Calculated properties

With r2SCAN, we obtain for the (11-23) surface of SrLaAl (space group P63/mmc) a workfunction of 2.70 eV. Calculations on a (011)-oriented surface of orthorhombic ordered W0.75Mo0.25 (space group Immm) (terminated by a half-occupied layer of Mo, with W beneath) with r2SCAN yield a workfunction of 3.65 eV. With r2SCAN, we obtain for the (100) surface of Sc4In3Al (space group P4/mmm) (ending in half a plane of Sc over In3Al) a workfunction of 3.32 eV. With HISS, we obtain for a (100)-oriented surface of tetragonal MoAl4 (space group I4/m) (thickness t = 9.8 Å) a workfunction of 4.71 eV. With HSE06, we obtain for a (001)-oriented surface of monoclinic Sc5S2 (space group C2/c) (thickness t = 6.2 Å) a workfunction of 3.30 eV. With r2SCAN, we obtain for the (110) surface of Co4AgAl5 (space group P4/mmm) (6.0 Å film) a workfunction of 4.78 eV. Calculations on a (010)-oriented surface of orthorhombic ScZnSn (space group Pnma) (thickness t = 4.3 Å) with r²SCAN+SOC yield a workfunction of 4.31 eV. Calculations on a (10-12)-oriented surface of hexagonal Zr3Ti3Cr6Ge5Si (space group P-62m) with r2SCAN yield a workfunction of 3.49 eV. Calculations on a (210)-oriented surface of cubic Ta2NbRe (space group Fm-3m) with r2SCAN yield a workfunction of 4.07 eV. Calculations on a (120)-oriented surface of orthorhombic Zr2Ga3 (space group Fdd2) with PBEsol yield a workfunction of 4.32 eV. With r2SCAN, we obtain for a (001)-oriented surface of tetragonal Sr2LaPt (space group P4/nmm) (Sr-terminated, with Sr and Pt beneath) a workfunction of 2.51 eV. With r2SCAN, we obtain for a (100)-oriented surface of A15 Ta3Sn a workfunction of 4.03 eV. Calculations on a (001)-oriented surface of orthorhombic TiCo (space group Cmcm) (thickness t = 6.0 Å) with PBEsol yield a workfunction of 4.39 eV. Calculations on a (103)-oriented surface of tetragonal Hf2Pd (space group I4/mmm) (Hf2Pd-terminated, with Hf2Pd beneath) with r2SCAN yield a workfunction of 4.04 eV. With BEEF-vdW, we obtain for a (10-11)-oriented surface of hexagonal ScCr6Ge6 (space group P6/mmm) (thickness t = 11.5 Å) (remark: doubtful: the cells may be in different spin or electronic states, so their differences needn't come from the stated change) a workfunction of 4.72 eV. Calculations on a (11-20)-oriented surface of hexagonal SrAuBi (space group P-6m2) (thickness t = 11.9 Å) with r²SCAN+D3(BJ)-ATM yield a workfunction of 3.36 eV. Calculations on the (001) surface of LaPtAl (space group Pnma) (11.7 Å film) with HSE06 yield a workfunction of 2.77 eV. With rev-vdW-DF2, we obtain for a (100)-oriented surface of tetragonal CoPtNi2 (space group I-4m2) (thickness t = 9.0 Å) a workfunction of 5.27 eV. With LDA, we obtain for a (105)-oriented surface of tetragonal Au2Be (space group I4/mmm) a workfunction of 5.38 eV. With PBEsol, we obtain for the (12-32) surface of CoPd3S (space group R-3c) a workfunction of 4.99 eV. With r2SCAN, we obtain for the (30-32) surface of HfTa2B6 (space group P6/mmm) a workfunction of 4.06 eV. Calculations on a (10-10)-oriented surface of trigonal Pb2Bi2Te5 (space group P-3m1) (terminated by Te (out of BiTe2), with BiTe (out of BiTe2) and Pb2Te beneath) with r²SCAN+rVV10 yield a workfunction of 4.70 eV. With PBEsol, we obtain for the (210) surface of FeB2 (space group Pnma) (no spin) a workfunction of 4.71 eV. Calculations on a (100)-oriented surface of orthorhombic HoMnSi (space group Pnma) (Si-terminated, with Mn beneath) with r2SCAN yield a workfunction of 4.46 eV.